Within r2SCAN meta-GGA, Sc2Si3 (scandium silicide) in No. 191 is found to have an imaginary part of the interband dielectric function averaged over 800–2500 nm of 28.3, a ⟨σ_abs⟩/V over the 700–1350 nm band for a small sphere in H₂O of 5.4 μm² per μm³ and a ⟨σ_abs⟩/V over the 400–700 nm band for a small sphere in H₂O of 11.8 μm² per μm³.
Ni2O3 in R-3c was studied in r2SCAN meta-GGA, where its imaginary part of the interband dielectric function averaged over 800–2500 nm equals 19.3, its ⟨σ_abs⟩/V over the 700–1350 nm band for a small sphere in H₂O equals 13.8 μm² per μm³ and its ⟨σ_abs⟩/V over the 400–700 nm band for a small sphere in H₂O equals 18.7 μm² per μm³.